First-principles data

At the DFT-r2SCAN level, Y₃Mg₃ZnAl₂ (P6̄2m) shows a mean Bader charge on yttrium atoms of 1.46 e, a mean Bader charge on magnesium atoms of 1.30 e, a mean Bader charge on zinc atoms of -2.96 e and a mean Bader charge on aluminum atoms of -2.65 e.

According to vdW-DF-cx, As2O3 (P-421c) has an effective mass of electrons of 0.73 m₀.

According to the Bethe-Salpeter equation (on r²SCAN's bands, from HSE06's gap), BaSF (C2/m) (gap: HSE06) has a first bright exciton energy (based on the HSE06 gap) of 3.30 eV.

According to DFT-r2SCAN, TlH2AsO4 (I-42d) has an abs(CQ) for O of 7.73 MHz and a highest pure quadrupole resonance frequency of oxygen of 2.22 MHz.

At the r²SCAN with spin–orbit coupling level, electrons in LiTaO₃ (Pnma) shows a S at carrier concentration 1e+18 cm⁻³ and T = 300 K of -509 μV/K, a S at carrier concentration 1e+19 cm⁻³ and T = 300 K of -313 μV/K, a S at carrier concentration 1e+20 cm⁻³ and T = 300 K of -136 μV/K and a S at carrier concentration 1e+21 cm⁻³ and T = 300 K of -37 μV/K.

According to r²SCAN+rVV10, KCeSiSe₄ (P2₁) has a depth of the other spin channel's band edge below the valence band maximum of 1.01 eV and an opposite-spin conduction band edge above the CBM of 0.66 eV.

At the DFT-r2SCAN level, V₅Mn (C2/m) shows a shortest V–Mn bond length of 2.47 angstrom and a nearest-neighbour spacing d(V–V) of 2.51 angstrom.

At the r²SCAN+rVV10 level, ScInS₃ (P2₁/m) shows an effective mass of electrons of 0.91 m₀.

At the r²SCAN+rVV10 shifted to the HSE06 gap level, ordered TlI₀.₂₅Br₀.₇₅ (Cmmm) shows a computed excess of the optical onset over the energy gap of 0.27 eV, a lowest photon energy with direct absorption coefficient α_dir ≥ 10 μm⁻¹ of 3.65 eV, a 589 nm absorption coefficient due to k-conserving transitions of 0.00 per μm and a maximum theoretical PV efficiency for a 0.5-micrometer-thick absorber (direct absorption only) of 7.8 %.

According to r²SCAN+rVV10, TlBiSe₂ (R3̄m) has a Tl-projected ⟨ωph⟩ of 44 cm-1, a Bi-projected ⟨ωph⟩ of 69 cm-1 and a Se-projected ⟨ωph⟩ of 113 cm-1.

At the Boltzmann equation in r²SCAN+rVV10 level, OsBeSi (I4mm) (temperature: 300) shows an average κ_lat (r2SCAN+vdW, 300 K) of 31.4 W/mK, a smallest eigenvalue of the κL tensor at 300 K (r2SCAN-BTE) of 30.85 W/mK, a ratio of maximum to minimum directional lattice thermal conductivity at 300 K from the Boltzmann transport equation with the r2SCAN functional of 1.03, a mean ratio of phonon line width to phonon frequency at 300 K (DFT-BTE, r2SCAN) of 0.65 % and a fraction of the phonon thermal conductivity carried by interband tunneling at 300 K (r2SCAN BTE) of 0.15 %.

According to DFT-r2SCAN, Sc₃HfTc₂Al₂ (Pn3̄m) has a modulus of rigidity of 52 GPa and an elastic modulus of 138 GPa.

At the r²SCAN+rVV10 level, NiTiSnSe3 (P21/m) shows a zz component of the Ni electric-field-gradient tensor in its principal axis system of 1.89 ×10²¹ V/m², an EFG asymmetry parameter η at the Ni site of 0.14, an abs(CQ) for Ni of 7.42 MHz, a highest pure quadrupole resonance frequency of nickel of 3.72 MHz, a zz component of the Ti electric-field-gradient tensor in its principal axis system of -2.02 ×10²¹ V/m² and an EFG asymmetry parameter η at the Ti site of 0.30.

According to DFT-HSE06, the (110) NbW₂Mo surface (F4̄3m) (9.0 Å thin film) (remark: doubtful) has an electronic density of states near the Fermi level (within about 0.2 eV) of 0.524 states/eV per atom.

According to DFT-r2SCAN, Ca₆ON₂F₃ (C2/m) (remark: has imaginary modes; without LO-TO splitting) has a highest Γ-point phonon frequency of 458 cm-1.

According to DFT-PBEsol, the (010) Sr₃Cu₂O₅ surface (Immm) (3.9 Å thin film) (remark: doubtful: the gap is so narrow that the bands may be crossed or inverted) has a computed smallest valence-to-conduction band gap at the same k-point of 0.279 eV.

According to DFT-r2SCAN, CsHg2(NO3)2 (P-1) has an enthalpy of formation of -0.61 eV per atom.

At the r²SCAN with HSE06's opening level, amorphous SiO2/largely crystalline HfO2 with an oxide layer of 50% Li and 50% Nb (remark: a learned potential made the glass) shows a computed slab energy gap (Ec − Ev) of 4.291 eV.

At the r²SCAN+rVV10 level, the (010) SrGa₂Se₄ surface (Cccm) (terminated by a half-occupied layer of Sr over Se) shows a vertical relaxation of surface strontium (negative towards the centre of the slab) of -0.58 angstrom.

According to r²SCAN+rVV10 with HSE06 band edges, a SiO₂(101) (P4₁2₁2)/Sr₃V₂O₈(0001) (R3̄m) stack has a valence-band offset (film minus the substrate) of -0.596 eV and a conduction-band offset (film minus the substrate) of 1.73 eV.

According to DFT-r2SCAN, LuCuGa (P6₃/mmc) has a product of resistivity and electron mean free path along the c direction of 6.848 10⁻¹⁶ Ω m².

According to DFT-r2SCAN, mawsonite Cu₆Fe₂SnS₈ (for T = 300 K) has a κL of 4.2 W/mK, an isotope-pure lattice thermal conductivity (LTC) of 4.3 W/mK, a lattice thermal conductivity of a polycrystal with 100 nm grains of 2.0 W/mK, a lattice thermal diffusivity of 2.0 mm²/s, an isochoric heat capacity Cv of 2.10 MJ/(m³ K) and a heat-capacity-weighted relative anharmonic linewidth (% of phonon frequency) of 3.6.

According to DFT-r2SCAN, SrGa₂P₂ (P6₃/mmc) has a vib. free energy (50 K) of 36 meV per atom, a vib. free energy (100 K) of 33 meV per atom, a vib. free energy (200 K) of 17 meV per atom, a vib. free energy (298 K) of -10 meV per atom, a vib. free energy (600 K) of -134 meV per atom and a vib. free energy (1000 K) of -357 meV per atom.

According to r²SCAN+rVV10, C18H10Br2N2O4 (P21/c) has a zz component of the N electric-field-gradient tensor in its principal axis system of -8.24 ×10²¹ V/m², an EFG asymmetry parameter η at the N site of 0.31, an abs(CQ) for N of 4.07 MHz, a highest pure quadrupole resonance frequency of nitrogen of 3.37 MHz, a zz component of the Br electric-field-gradient tensor in its principal axis system of 79.0 ×10²¹ V/m² and an EFG asymmetry parameter η at the Br site of 0.13.